First-principles data

Cs₃Mg₂Cl₇ (I4/mmm)
functional: r2SCAN+rVV10
mass density: 3.37 g/cc
decomposition energy (negative if stable): 5 meV/atom
crystal binding energy relative to isolated atoms: 3.61 eV/atom

CdNiTeO₆ (P-31c)
functional: r2SCAN+U
V/N: 11.7 Å³ per atom